AM05 run on Fe7Co (space group Im-3m, no. 229) finished: magnetic moment = 18.49 μB/formula unit
DFT-r2SCAN run on BaReF8 (space group P4/nmm, no. 129) finished: magnetic moment = 0.00 μB/formula unit
r2SCANh run on AgGaGeSe4 (space group I-4, no. 82) finished: magnetic moment = 0.00 μB/formula unit
DFT-PBEsol run on CaY2O2 (space group I4/mmm) finished: magnetic moment = 0.00 μB/formula unit
DFT-r2SCAN run on Mg2SiO4 (space group P-3m1, no. 164) finished: magnetic moment = 0.00 μB/formula unit
DFT-r2SCAN run on MnPt3O6 (space group Cmmm) (remark: not the ground state) finished: magnetic moment = 5.00 μB/formula unit
DFT-r2SCAN run on MgPd3S4 (space group I4/mmm, no. 139) finished: magnetic moment = 0.00 μB/formula unit
DFT-r2SCAN run on Nb2HgC (space group P-3m1, no. 164) finished: magnetic moment = 0.00 μB/formula unit